DFT-r2SCAN predicts that Mo4MnSi3 in I4/mcm has an orbital-resolved DOS at EF for Mo 4d (eV⁻¹ per Mo atom) of 0.58, an orbital-resolved DOS at EF for Mn 3d (eV⁻¹ per Mn atom) of 0.64 and an orbital-resolved DOS at EF for Si 3p (eV⁻¹ per Si atom) of 0.066.
DFT-HSE06 gives Cs2CePa2Se6 in C2/m a calculated spin-resolved band gap (one channel) of 3.33 eV.
DFT-r2SCAN predicts that Y2ScNi2 in C2/m has a Vzz(Sc) of 1.28 ×10²¹ V/m², a ηQ(Sc) of 0.53, an abs(CQ) for Sc of 6.79 MHz and a highest nuclear quadrupole resonance frequency of scandium of 1.41 MHz.
DFT-r2SCAN gives Ca2Au2SeTeF2 in P4mm a mean atomic volume of 19.4 Å³ per atom.
DFT-r2SCAN predicts that a (10-11)-oriented surface of tricobalt nitride (Co3N) in P6_322 has a surface energy per unit area of 1.77 J/m².
PBEsol, with HSE06's band energies gives defect chalcopyrite CdIn2Te4 in I-4 a weighted electron mobility μ(m*_DOS/me)^(3/2) of 51 cm² V⁻¹ s⁻¹ and a μe along c of 850 cm² V⁻¹ s⁻¹.
DFT-r2SCAN gives Tl2PdF4 in C2/m a calculated direct gap Eg^dir of 2.12 eV and a calculated band gap including spin-orbit coupling of 1.84 eV.
mBEEF predicts that YNiAs in P6_3/mmc has a mean atomic volume of 18.0 Å³ per atom.
DD-RSH-CAM predicts that an oxygen dopant on a phosphorus site in α-cadmium diphosphide (4a (0.01, 0.73, 0.15)) has a transition level (+1/-1) above Ev of 1.19 eV and a transition level (+1/-1) below Ec of 0.98 eV.
DFT-r2SCAN predicts that NaAgPuS3 in P2_1/m has an energy above the convex hull of 21 meV/atom, an atomization energy per atom of 3.99 eV per atom, a ρ of 5.50 g/cm³ and a formation energy with SOC of -1.327 eV per atom.
DFT-r2SCAN predicts that NbFeNiIr in Pmmm has a volume magnetization μ0M of 0.40 T and a degree of spin polarisation at the Fermi energy of -66 %.
DFT-r2SCAN gives Ca4PtZn3 in Pmm2 a superconducting gap Δ of 0.029 meV, a λL of 59 nm, a coherence length in the superconducting state of 2400 nm, a Sommerfeld constant γ including the electron-phonon factor (1 + λ) of 18 mJ/(K² mol of formula units), a density of states at the Fermi level for both spins of 0.69 per eV per atom and a plasma frequency ωp of 4.0 eV.